| formula | space group | theory | ρ × λ (worst axis) [×10⁻¹⁶ Ω m²] |
|---|---|---|---|
| Mg₂Ag₉Ga | P4/mmm | r2SCAN meta-GGA | 10.9 |